intermetallic HfPdAu2 (Pmmn, no. 59), element: Au by PBEsol, harmonic, at constant volume => PBEsol harmonic phonon heat capacity CV at 298 K 97.2 J/(mol K)
RbCdP (rubidium cadmium phosphide) (P-6m2, no. 187), element: Rb by PBEsol, harmonic, at constant volume => PBEsol harmonic phonon heat capacity CV at 298 K 71.4 J/(mol K)
YCuSi (yttrium copper silicide) (P6_3/mmc, no. 194) by PBEsol, harmonic, at constant volume => PBEsol harmonic phonon heat capacity CV at 298 K 69.0 J/(mol K)
C2CoNaO6 (R-3, no. 148) by PBEsol, harmonic, at constant volume => PBEsol harmonic phonon heat capacity CV at 298 K 150 J/(mol K)
RhPtSn (Pnma), element: Sn by PBEsol, harmonic, at constant volume => PBEsol harmonic phonon heat capacity CV at 298 K 72.0 J/(mol K)